First-principles data

r2SCAN predicts that Ta2N (P-3m1) has a K_0 of 292 GPa. As measured, Ta2N (phase not stated) has a bulk modulus of 360 GPa. PBE predicts that hexagonal Nb₅B₁₂ (P6/mmm, no. 191) has a K_0 of 265 GPa. r2SCAN gives cubic Li₆AlMoO₇F (F-43m, no. 216) a K_0 of 172 GPa. PBEsol gives rhombohedral GaBAs₂ (R3m, no. 160) a K_0 of 93 GPa. PET-OMAD-S (machine-learned potential) predicts that HfNbC2 (P4/mmm) has a K_0 of 254 GPa. r2SCAN predicts that rhombohedral titanium monoboride (R-3m, no. 166) has a K_0 of 177 GPa. PBEsol gives cubic tin nitride (I-43d, no. 220) a K_0 of 76 GPa. In experiments on Sn3N4 (γ, spinel, Fd-3m), the bulk modulus is 149 GPa (equation of state). r2SCAN+rVV10 predicts that rhombohedral TlAlAs₂O₆ (R3, no. 146) has a K_0 of 41 GPa. PBEsol gives hcp rhenium (under 2 GPa pressure) a K_0 of 410 GPa. As measured, Re (hcp, P63/mmc) at ambient pressure has a bulk modulus of 364.6 GPa (298 K). r2SCAN gives cubic ReFe₂Be₂₀ (Fd-3m, no. 227) a K_0 of 154 GPa. PBE gives V₂ZnC MAX phase a K_0 of 159 GPa. r2SCAN+rVV10 gives rhombohedral potassium hexafluorophosphate (R-3, no. 148) a K_0 of 28 GPa. As measured, KPF6 (phase not stated) has a bulk modulus of 15 GPa. r2SCAN gives orthorhombic LuPdP (Pnma, no. 62) a K_0 of 133 GPa. LDA predicts that cubic AgMo₃ (Pm-3m, no. 221) has a K_0 of 257 GPa. r2SCAN+rVV10 gives monoclinic Cs₄RaU₃O₁₂ (Cm, no. 8) (ISPIN = 1) a K_0 of 57 GPa. PBEsol gives Zr2TiN (P63/mmc) a K_0 of 141 GPa.